Calculated properties

LaBiCu2O2Se2 (space group P4mm, No. 99)
functional: r2SCAN meta-GGA
ε∞: 10.3
ionic contribution to the dielectric constant: 40.2
index of refraction (n): 3.21
birefringence δ: 0.342
reflectance in the transparent region below the gap: 0.276
electronic polarizability: 25.6 Å³ per formula unit